| compound | symmetry | system | functional | cell volume per atom [Å^3/atom] |
|---|---|---|---|---|
| NiMnFeS₃ | P2₁/m | - | r²SCAN+rVV10 | 17.3 |
| Zr₃VFe₄ | P4/mmm | - | r²SCAN | 15.8 |
| ScHfZr₃ | Cm | biaxial ε∥ = +2.4%, (001) plane | GGA-PBEsol | 22.6 |
| AuCuS | Cmcm | - | r²SCAN | 18.5 |